According to r²SCAN+rVV10, orthorhombic Li2PdCl5 [Cmcm, #63] has an Im ε_inter at ħω = 0.5 eV of 0.14, an Im ε_inter at ħω = 0.75 eV of 0.51, an Im ε_inter at ħω = 1 eV of 0.56, an Im ε_inter at ħω = 1.25 eV of 0.55, an Im ε_inter at ħω = 1.5 eV of 0.75 and an Im ε_inter at ħω = 2 eV of 2.2.
At the DFT (r2SCAN) level, rhombohedral MgMnPt4Al2 [R-3m, #166] shows an Im ε_inter at ħω = 3 eV of 9.1 and an Im ε_inter at ħω = 5 eV of 7.6.
According to DFT (r2SCAN), orthorhombic Sc2CuSe [Cmcm, #63] has an Im ε_inter at ħω = 0.5 eV of 65, an Im ε_inter at ħω = 0.75 eV of 34, an Im ε_inter at ħω = 1 eV of 27, an Im ε_inter at ħω = 1.25 eV of 20, an Im ε_inter at ħω = 1.5 eV of 12 and an Im ε_inter at ħω = 2 eV of 7.3.
According to DFT (r2SCAN), Hf6RuGa2 [P-62m] has an Im ε_inter at ħω = 3 eV of 16 and an Im ε_inter at ħω = 5 eV of 10.
At the DFT (r2SCAN) level, monoclinic ScPt2Al2 [P21/m, #11] shows an Im ε_inter at ħω = 0.5 eV of 27, an Im ε_inter at ħω = 0.75 eV of 31, an Im ε_inter at ħω = 1 eV of 27, an Im ε_inter at ħω = 1.25 eV of 25, an Im ε_inter at ħω = 1.5 eV of 25 and an Im ε_inter at ħω = 2 eV of 19.
According to DFT (r2SCAN), Ba4Ga5 [P63/mmc] has an Im ε_inter at ħω = 0.5 eV of 38, an Im ε_inter at ħω = 0.75 eV of 33, an Im ε_inter at ħω = 1 eV of 23, an Im ε_inter at ħω = 1.25 eV of 25, an Im ε_inter at ħω = 1.5 eV of 24 and an Im ε_inter at ħω = 2 eV of 23.
According to DFT (r2SCAN), YRhIrGe2 [P4/nmm] has an Im ε_inter at ħω = 0.5 eV of 55, an Im ε_inter at ħω = 0.75 eV of 45, an Im ε_inter at ħω = 1 eV of 34, an Im ε_inter at ħω = 1.25 eV of 17, an Im ε_inter at ħω = 1.5 eV of 18 and an Im ε_inter at ħω = 2 eV of 14.
According to DFT (r2SCAN), orthorhombic ScFeB4 [Pbam, #55] has an Im ε_inter at ħω = 0.5 eV of 47, an Im ε_inter at ħω = 0.75 eV of 34, an Im ε_inter at ħω = 1 eV of 20, an Im ε_inter at ħω = 1.25 eV of 20, an Im ε_inter at ħω = 1.5 eV of 19 and an Im ε_inter at ħω = 2 eV of 17.
According to DFT (r2SCAN), hexagonal Y2IrSi3 [P63/mmc, #194] has an Im ε_inter at ħω = 0.5 eV of 32, an Im ε_inter at ħω = 0.75 eV of 33, an Im ε_inter at ħω = 1 eV of 22, an Im ε_inter at ħω = 1.25 eV of 18, an Im ε_inter at ħω = 1.5 eV of 23 and an Im ε_inter at ħω = 2 eV of 18.
At the DFT (r2SCAN) level, tetragonal La2CuZn3Ga4 [P-4m2, #115] shows an Im ε_inter at ħω = 0.5 eV of 49, an Im ε_inter at ħω = 0.75 eV of 35, an Im ε_inter at ħω = 1 eV of 27, an Im ε_inter at ħω = 1.25 eV of 20, an Im ε_inter at ħω = 1.5 eV of 24 and an Im ε_inter at ħω = 2 eV of 22.
According to DFT (r2SCAN), orthorhombic CoNiP [Pnma, #62] has an Im ε_inter at ħω = 0.5 eV of 33, an Im ε_inter at ħω = 0.75 eV of 32, an Im ε_inter at ħω = 1 eV of 35, an Im ε_inter at ħω = 1.25 eV of 34, an Im ε_inter at ħω = 1.5 eV of 30 and an Im ε_inter at ħω = 2 eV of 22.
At the DFT (r2SCAN) level, SrAg8Ga4 [I4/mmm] shows an Im ε_inter at ħω = 0.5 eV of 83, an Im ε_inter at ħω = 0.75 eV of 45, an Im ε_inter at ħω = 1 eV of 46, an Im ε_inter at ħω = 1.25 eV of 36, an Im ε_inter at ħω = 1.5 eV of 30 and an Im ε_inter at ħω = 2 eV of 19.
According to r²SCAN+U, cubic SrMo4O12 [Im-3m, #229] has an Im ε_inter at ħω = 3 eV of 4.8 and an Im ε_inter at ħω = 5 eV of 3.9.
At the DFT (r2SCAN) level, TlSr2CaCu2O7 [P4/mmm] shows an Im ε_inter at ħω = 0.5 eV of 13, an Im ε_inter at ħω = 0.75 eV of 9.9, an Im ε_inter at ħω = 1 eV of 5.9, an Im ε_inter at ħω = 1.25 eV of 4.3, an Im ε_inter at ħω = 1.5 eV of 2.7 and an Im ε_inter at ħω = 2 eV of 1.2.
According to DFT (r2SCAN), orthorhombic TaNb6Mo5 [Cmmm, #65] has an Im ε_inter at ħω = 0.5 eV of 111, an Im ε_inter at ħω = 0.75 eV of 46, an Im ε_inter at ħω = 1 eV of 28, an Im ε_inter at ħω = 1.25 eV of 25, an Im ε_inter at ħω = 1.5 eV of 25 and an Im ε_inter at ħω = 2 eV of 21.
According to DFT (r2SCAN), monoclinic Ca2Pt2Cu [C2/c, #15] has an Im ε_inter at ħω = 0.5 eV of 44, an Im ε_inter at ħω = 0.75 eV of 39, an Im ε_inter at ħω = 1 eV of 23, an Im ε_inter at ħω = 1.25 eV of 16, an Im ε_inter at ħω = 1.5 eV of 15 and an Im ε_inter at ħω = 2 eV of 14.
According to DFT (r2SCAN), Hf3Co2Zn3 [P-62m] has an Im ε_inter at ħω = 3 eV of 14 and an Im ε_inter at ħω = 5 eV of 7.6.
According to DFT (r2SCAN), Zr3GaO [Cmcm] has an Im ε_inter at ħω = 3 eV of 13 and an Im ε_inter at ħω = 5 eV of 7.5.
According to DFT (r2SCAN), rhombohedral PdPtAu2 [R3m, #160] has an Im ε_inter at ħω = 0.5 eV of 54, an Im ε_inter at ħω = 0.75 eV of 43, an Im ε_inter at ħω = 1 eV of 34, an Im ε_inter at ħω = 1.25 eV of 29, an Im ε_inter at ħω = 1.5 eV of 24 and an Im ε_inter at ħω = 2 eV of 20.
At the DFT (r2SCAN) level, orthorhombic Ca3Mg3Zn8 [Immm, #71] shows an Im ε_inter at ħω = 3 eV of 7.6 and an Im ε_inter at ħω = 5 eV of 3.6.
At the DFT (r2SCAN) level, hexagonal Cu6AuGe [P-6m2, #187] shows an Im ε_inter at ħω = 3 eV of 9.0 and an Im ε_inter at ħω = 5 eV of 6.2.
At the DFT (r2SCAN) level, rhombohedral CuAu3Zn4 [R-3m, #166] shows an Im ε_inter at ħω = 0.5 eV of 53, an Im ε_inter at ħω = 0.75 eV of 27, an Im ε_inter at ħω = 1 eV of 9.7, an Im ε_inter at ħω = 1.25 eV of 4.9, an Im ε_inter at ħω = 1.5 eV of 3.2 and an Im ε_inter at ħω = 2 eV of 6.4.
According to DFT (r2SCAN), monoclinic Ca3Ag2Zn4 [C2/m, #12] has an Im ε_inter at ħω = 0.5 eV of 74, an Im ε_inter at ħω = 0.75 eV of 30, an Im ε_inter at ħω = 1 eV of 21, an Im ε_inter at ħω = 1.25 eV of 18, an Im ε_inter at ħω = 1.5 eV of 15 and an Im ε_inter at ħω = 2 eV of 6.5.
At the DFT (r2SCAN) level, tetragonal Y5SiS4 [I4/m, #87] shows an Im ε_inter at ħω = 0.5 eV of 22, an Im ε_inter at ħω = 0.75 eV of 7.2, an Im ε_inter at ħω = 1 eV of 3.3, an Im ε_inter at ħω = 1.25 eV of 1.8, an Im ε_inter at ħω = 1.5 eV of 1.2 and an Im ε_inter at ħω = 2 eV of 3.3.